{"formula": "Sr3Al2P4 (strontium aluminum phosphide)", "sg": "C2/c", "xc": "r2SCAN", "volume [Å³ per atom]": 25}
{"formula": "Rb2InScS4 (rubidium indium scandium sulfide)", "sg": "P2/m", "xc": "mBEEF", "volume [Å³ per atom]": 25}
{"formula": "ZrNiZnAl", "sg": "P-3m1", "xc": "r2SCAN+rVV10", "volume [Å³ per atom]": 15}
{"formula": "Sr3RuSb3 (strontium ruthenium antimonide)", "sg": "C2/m", "xc": "r2SCAN", "volume [Å³ per atom]": 31}
{"formula": "YUO4 (yttrium uranium oxide)", "sg": "I4_1/amd", "xc": "r2SCAN", "volume [Å³ per atom]": 13}
{"formula": "ClH3Sn", "sg": "Cmc2_1", "case": "at 1 GPa", "xc": "HSE06+D3", "volume [Å³ per atom]": 17}
{"formula": "Li6S2Te", "sg": "P-31m", "xc": "HSE06", "volume [Å³ per atom]": 21}
{"formula": "CaCo6Ge6 (calcium cobalt germanide)", "sg": "Immm", "xc": "r2SCAN", "volume [Å³ per atom]": 13}
{"formula": "CuGeNO", "sg": "Pmc2_1", "xc": "r2SCAN", "volume [Å³ per atom]": 13}
{"formula": "Ca2NiRhN2 (calcium nickel rhodium nitride)", "sg": "Pmmm", "xc": "r2SCAN", "volume [Å³ per atom]": 15}
{"formula": "Cu-Fe compound CuFe", "sg": "Cmmm", "xc": "MACE-MPA-0 (machine-learned potential)", "volume [Å³ per atom]": 12}
{"formula": "SrNiPuO6", "sg": "C2/c", "xc": "r2SCAN+U", "volume [Å³ per atom]": 14}
{"formula": "CsYCdBr6", "sg": "P312", "xc": "LDA", "volume [Å³ per atom]": 37}
{"formula": "C17H10F5FeNO", "sg": "P2_1", "xc": "r2SCAN+rVV10", "volume [Å³ per atom]": 10}
{"formula": "InAlSb2 (indium aluminum antimonide)", "sg": "Pmm2", "xc": "PET-OMAD-S (machine-learned potential)", "volume [Å³ per atom]": 32}
{"formula": "Ge0.875Mg0.125Se", "sg": "Immm", "case": "random alloy", "xc": "r2SCAN+rVV10", "remark": "The cell didn't keep the structure that is given, since the atoms of one kind of site moved 0.17 Å together, so its values are those of a distorted form; The semilocal gap was 0.09 eV narrower at other k-points than at the end members' valleys, so the gap is too wide by about that", "volume [Å³ per atom]": 23}